Co6Al5Ge (Cmmm, no. 65) was studied in DFT-r2SCAN, where its unit cell volume (24 atoms) equals 274.6 Å³.

Ta4Mo3 (P6/mmm) was studied in DFT-r2SCAN, where its unit cell volume equals 122.0 Å³ and its number of formula units Z equals 1.